Computed values

With r²SCAN, we obtain for LiBiO3 (R-3) a B0 of 68 GPa.
Calculations on the (100) surface of ZrP2O7 (Pa-3) (ending in O over P, from the bulk band edges) with r²SCAN yield a VBM depth below vacuum of 9.87 eV.
With r2SCAN+rVV10, we obtain for Br₁₂Sn₅Tl (C2/m) a resistivity × MFP, worst axis of 887 ×10⁻¹⁶ Ω m² and a spin polarisation of the current of -97 %.
Calculations on S₈SnTa₂V (Pmm2) with rVV10 yield a wavenumber of the lowest-lying optical phonon at the Brillouin zone centre (negative if imaginary) of -31.09 cm⁻¹.